First-principles data

palladium aluminum germanide (Pd₄Al₃Ge) (space group #146) / r²SCAN / root-mean-square Fermi velocity: 7.74 10⁵ m/s / plasma frequency along a: 4.53 eV / plasma frequency along b: 4.53 eV / plasma frequency along c: 4.58 eV